Simulation summary

Measurements on ZrS3 (P21/m) find an optical gap of 2.17 eV (monoclinic, single crystal, optical transmission). According to PBEsol, ZrS₃ (P2₁/m) has a computed band gap of 0.92 eV. At the r2SCAN+rVV10 level, VSbF₁₀ (P1̄) shows a B_0 of 15 GPa. According to r2SCAN and r2SCAN+rVV10, C2H5CdN3O5S (P-1) has a highest longitudinal-optic (LO) polar mode frequency of 3505 cm-1. According to r2SCAN, ordered Hg₀.₂Cd₀.₈S (I4̄m2) (temperature: 300) has a c-axis phonon thermal conductivity κ_ph at T = 300 K (Boltzmann transport equation, r²SCAN meta-GGA) of 1.34 W/(m·K). As measured, WB2 (phase not stated) has a density of 13 g/cm³. At the r2SCAN level, ReB2-type WB₂ shows a ρ of 11.93 g/cc, an energy above the convex hull of competing phases of -33 meV atom⁻¹, a cohesive energy (E_coh) of 7.15 eV per atom and a N(E_F) of 0.11 per eV per atom. According to r2SCAN, Mg₂RuIr₅B₂ (P4/mbm) has a net spin moment of 0.00 Bohr magnetons per atom. According to r2SCAN, Sc₂AgMg (Cmcm) has a volume of 21.4 Å^3/atom. When the interface of CdS with CuInSe2 is measured, the valence band offset is 0.8 eV (in size, single crystal, (011) face, 298 K, unreacted interface, CdS deposited at room temperature on cleaved face, photoemission). According to HSE06, I-42d CuInSe2(110) on F-43m CdS(110) has a barrier height for holes going from CuInSe₂ to CdS of 1.24 eV. According to r2SCAN, a disordered solid solution of Ca₂Ge₀.₁₂₅Si₀.₈₇₅O₄ (Pnma) has a ΔH_f of -3.26 eV per atom. At the HSE06 level, Li₂AuSb (F4̄3m) shows a computed band gap of 0.00 eV. According to r2SCAN+rVV10, K₂RaSnTe₄ (I4̄2m) has a volume of 37.8 Å^3/atom. According to r2SCAN+rVV10, delafossite PtCoO₂ (0001) deposited on monoclinic strontium metaniobate (011) (remark: this method failed a lab check: work of separation) has a W_sep of 1.52 J/m². At the PBEsol level, Hf₃Ni₄Si₂ (P31m) shows a DOS within ~0.4 eV of E_F of 0.735 states/eV per atom. At the r2SCAN level, Sr₇ZrSi₆O₂₁ (R3̄) (remark: has imaginary modes) shows a high-frequency dielectric constant ε_∞ of 2.88, a refr. index of 1.70, a birefringence of 0.002, a below-bandgap Fresnel reflectance of 0.067, an optical polarizability of 46.8 Å³ per formula unit and a highest longitudinal-optic (LO) polar mode frequency of 1066 cm-1. At the r2SCAN level, MgZr₄Rh (P4/mmm) shows a resistivity × MFP, worst axis of 44.4 ×10⁻¹⁶ Ω m². At the r2SCAN+U level, FeTiMoO₆ (P4₂nm) shows a distance to the convex hull of 63 meV atom⁻¹ and a ρ of 5.02 g/cc.